First-principles data

At the HSE06 level, Th5NaCsSb6 [R3m] shows a computed band gap of 0.00 eV.
According to HSE06+D3, W2PtZnS8 [P42/mcm] has a computed band gap of 1.77 eV.
According to HSE06, chalcopyrite ZnSiP2 [I-42d] (-1.6% biaxial strain in the (001) plane) has a computed band gap of 2.10 eV. In experiments on unstrained ZnSiP2 (chalcopyrite, I-42d), the band gap is 2.1 eV.
According to HSE06, NbNaRb2Te4 [I-42m] has a computed band gap of 1.56 eV.
At the HSE06 level, Fe2KI8 [C2/m] shows a computed band gap of 1.27 eV.
At the vdW-DF3-opt2 level, alpha-VAg3O4 shows a computed band gap of 0.83 eV.
According to r²SCAN, Al3In4MgBa2 [P-4m2] has a computed band gap of 0.00 eV.
According to GW (G₀W₀@r2SCAN), HfSr6O8 [Fm-3m] has a computed band gap of 5.79 eV.